crystal, space group, method, result
LaIn2S4, #65, DFT (r2SCAN), volume of the conventional unit cell 344.9 Å³; number of atoms in the cell 14
Tl2BaCd2O4, #12, MACE-MPA-0+D3(BJ) (machine-learned potential), unit cell volume (18 atoms) 365.5 Å³
RuRh2Al3, P4/mmm, DFT (r2SCAN), volume of the conventional unit cell 79.20 Å³; number of formula units Z 1
TlCrO2Cl2, #25, rVV10, volume of the unit cell (6 atoms) 111.7 Å³; volume per atom 18.62 Å³
Sc6PtSeS, #174, SevenNet-0 (machine-learned potential), unit cell volume (Z = 1) 175.0 Å³; volume per atom 19.44 Å³
Al4Ga8C3, #5, SevenNet-l3i5 (machine-learned potential), unit-cell volume 582.7 Å³; number of atoms in the cell 30; volume per atom 19.42 Å³
Sr2ZrSnO6, P4/mmm, DFT (PBEsol), unit cell volume (Z = 1) 137.5 Å³
americium disilicide, #141, DFT (r2SCAN), unit cell volume (12 atoms) 233.2 Å³
PtIr2CoSi4, Pm, SevenNet-0 (machine-learned potential), volume of the conventional unit cell (Z = 1) 110.8 Å³
PdAuAg, #107, SevenNet-l3i5 (machine-learned potential), unit cell volume (6 atoms) 102.4 Å³
Zn3FeTeSe3, Pmm2, DFT (r2SCAN), cell volume 193.0 Å³; number of atoms in the cell 8
SrRu2S6, #162, DFT (LDA), conventional cell volume (Z = 1) 164.6 Å³
SnWS2Se2, P3m1, optB88-vdW, conventional cell volume 136.3 Å³; number of atoms in the cell 6
vacancy-ordered double perovskite caesium hafnium chloride, -, r2SCAN+D3(BJ)-ATM, volume of the unit cell 1117 Å³; number of atoms in the cell 36
ordered Cd0.5Zn0.5Se2C2N2, #1, DFT (r2SCAN), unit cell volume 341.6 Å³; number of atoms in the cell 14
PrHI2, #194, rVV10, volume of the conventional unit cell 229.5 Å³; number of atoms in the cell 8
WCoNi2Ge2, #99, hybrid DFT (HSE06), volume of the unit cell (Z = 1) 79.41 Å³
LaInAl2N4, I-4, DFT (r2SCAN), conventional cell volume 220.4 Å³; number of atoms in the cell 16; volume per atom 13.78 Å³
V4SiC2, #63, DFT (r2SCAN), conventional cell volume (Z = 4) 303.8 Å³; volume per atom 10.85 Å³
Al2S3, R-3c, WC, unit cell volume (hexagonal axes) 522.1 Å³; number of atoms in the cell 30
Cs2TaBr6, #164, MACE-MPA-0 (machine-learned potential), unit cell volume 343.4 Å³; number of formula units Z 1
Zr3NbZn2, Cmmm, DFT (r2SCAN), unit cell volume 458.9 Å³; number of formula units Z 4; volume per atom 19.12 Å³
BaAl4Se7, Pc, HSEsol, cell volume (24 atoms) 620.9 Å³; volume per atom 25.87 Å³
D019 Ti3Sn, P63/mmc, DFT (LDA), conventional cell volume 135.4 Å³; number of formula units Z 2